Simulation summary

Calculations on Nb$_6$RuIn (space group No. 200) with r2SCAN meta-GGA yield a distance between nearest niobium atoms of 2.52 Å, a distance between the nearest niobium and ruthenium atoms of 2.90 Å and a distance between the nearest niobium and indium atoms of 2.94 Å.

With r2SCAN+rVV10, we obtain for Ba$_6$RhIn (space group No. 12) a distance between the nearest barium and rhodium atoms of 3.00 Å and a distance between the nearest barium and indium atoms of 3.47 Å.

Calculations on Mg$_3$MnI$_8$ (space group No. 166) with r2SCAN+U+rVV10 yield a distance between the nearest magnesium and iodine atoms of 2.92 Å and a distance between the nearest manganese and iodine atoms of 2.92 Å.

With r2SCAN meta-GGA, we obtain for Ba$_3$SrIr$_2$O$_9$ (space group No. 164) a distance between the nearest iridium and oxygen atoms of 1.91 Å, a distance between the nearest strontium and oxygen atoms of 2.35 Å and a distance between the nearest barium and oxygen atoms of 2.90 Å.

With r2SCAN+rVV10, we obtain for C$_{11}$H$_{17}$Br$_2$N$_3$Zn (space group No. 2) a distance between the nearest hydrogen and carbon atoms of 1.08 Å, a distance between the nearest nitrogen and carbon atoms of 1.28 Å, a distance between the nearest nitrogen and zinc atoms of 2.13 Å and a distance between the nearest zinc and bromine atoms of 2.43 Å.

Calculations on Pb(SCN)Cl (space group No. 62) with r2SCAN meta-GGA yield a distance between the nearest carbon and nitrogen atoms of 1.18 Å, a distance between the nearest carbon and sulfur atoms of 1.63 Å, a distance between the nearest lead and nitrogen atoms of 2.77 Å and a distance between the nearest lead and chlorine atoms of 2.90 Å.

Calculations on Sc$_3$Rh$_4$ (space group No. 148) with r2SCAN meta-GGA yield a distance between the nearest scandium and rhodium atoms of 2.66 Å and a distance between nearest rhodium atoms of 2.76 Å.

With r2SCAN+rVV10, we obtain for K8PuO6 (space group R-3) a distance between the nearest plutonium and oxygen atoms of 2.11 Å and a distance between the nearest potassium and oxygen atoms of 2.56 Å.

Calculations on Cs2VS3 (space group Cmcm) with r2SCAN+rVV10 yield a distance between the nearest vanadium and sulfur atoms of 2.17 Å and a distance between the nearest cesium and sulfur atoms of 3.46 Å.

With r2SCAN+rVV10, we obtain for InSn3Se6 (space group P21/m) a distance between the nearest tin and selenium atoms of 2.53 Å and a distance between the nearest indium and selenium atoms of 2.83 Å.

Calculations on BaNd$_2$FeS$_5$ (space group No. 140) with r2SCAN meta-GGA yield a distance between the nearest iron and sulfur atoms of 2.26 Å, a distance between the nearest neodymium and sulfur atoms of 2.80 Å and a distance between the nearest barium and sulfur atoms of 3.37 Å.

Calculations on Rb8Co3O8 (space group C2/m) with r2SCAN+U yield a distance between the nearest cobalt and oxygen atoms of 1.71 Å and a distance between the nearest rubidium and oxygen atoms of 2.78 Å.